Crystal; Symmetry; Functional; rms displacement of O along the a axis at 298 K [Å]; r.m.s. amplitude of vibration of oxygen parallel to the b axis at 298 K [Å]; rms thermal displacement of O atoms parallel to c at 298 K [Å]
monoclinic PtP₂O₇; P2₁/c, No. 14; r2SCAN; 0.091; 0.086; 0.092